Calculated properties

YHfPdCu (F-43m) | DFT-HSE06 | volume of the unit cell 312.2 Å³ | number of formula units Z 4
C15 Cr2Zr (Fd-3m) | AM05 | volume of the unit cell 349.4 Å³ | number of formula units Z 8
RaNiO3 (P4mm) | DFT-r2SCAN | volume of the unit cell 66.80 Å³ | number of atoms in the cell 5
alpha-AgSO4 (C2/c) | DFT-r2SCAN | volume of the unit cell 1261 Å³ | number of atoms in the cell 96 | volume per atom 13.14 Å³
ordered FrAu3Se0.5S1.5 (Cm) | DFT-r2SCAN | volume of the unit cell (24 atoms) 750.7 Å³
Sc2Co17 (R-3m) | DFT-r2SCAN | volume of the unit cell (hexagonal axes, Z = 3) 688.0 Å³
La3AlO6 (Cmc21) | DFT-r2SCAN | volume of the unit cell (40 atoms) 621.2 Å³
Li2Cu5Zn5 (Pmm2) | DFT-r2SCAN | volume of the unit cell (Z = 1) 149.4 Å³
NbSi7C8 (P3m1) | DFT-PBEsol | volume of the unit cell 173.3 Å³ | number of formula units Z 1
MgMoO4 (P3121) | r2SCAN+U | volume of the unit cell (18 atoms) 355.9 Å³ | volume per atom 19.77 Å³
PdCoSb4 (P21/c) | DFT-r2SCAN | volume of the unit cell 259.2 Å³ | number of formula units Z 2
zinc-blende SiSn | RPBE | volume of the unit cell 228.4 Å³ | number of formula units Z 4 | volume per atom 28.55 Å³